Simulation summary

formula	space group	theory	result
ZnGa4As4S	R3m	r2SCAN+rVV10	volume of the unit cell (hexagonal axes, Z = 3) 658.5 Å³
Sc4Rh8Zn2AlGa	I4/mmm	GGA-PBEsol	cell volume 468.5 Å³; number of formula units Z 2
MgSn2F6	Pa-3	r²SCAN	cell volume (Z = 4) 646.9 Å³
Cd3SeTe2	I-4m2	bond-order (force field)	conventional cell volume (Z = 2) 380.7 Å³
CdHgZnS3	P3m1	MACE-MPA-0 (machine-learned potential)	cell volume 146.9 Å³; number of formula units Z 1; volume per atom 24.48 Å³
CuMgV2O6	P-1	r2SCAN+U	conventional cell volume (20 atoms) 199.0 Å³
CsIO3	R3m	revTPSS	volume of the conventional unit cell (hexagonal axes) 312.1 Å³; number of formula units Z 3
YInHfTe5	P-3	r2SCAN+rVV10	unit cell volume 2230 Å³; number of formula units Z 8
LiNi3Si2O8	C2/m	HSE	cell volume 252.3 Å³; number of atoms in the cell 28; volume per atom 9.010 Å³
CoRuAg	I4mm	PET-OMat-S (machine-learned potential)	cell volume V (Z = 2) 84.77 Å³
CuScTe2	R-3m	GGA-PBE	volume of the conventional unit cell (hexagonal axes, 12 atoms) 292.6 Å³
HgGeTeO6	P312	SevenNet-l3i5 (machine-learned potential)	unit cell volume (Z = 1) 116.9 Å³